compound  symmetry  case  functional  HSE06-D4 adsorption energy of CO [eV]
silver beryllium tin telluride Ag2BeSnTe4  I-42m, No. 121  (102) slab, slab: large  the study of adsorption in HSE06+D4 (starting from r2SCAN's structures)  -0.85